DFT results

Formula; Symmetry; Theory; Hole effective mass (harmonic mean over directions) [m₀]
BaIn2O4; I4/mmm; TASK; 1.546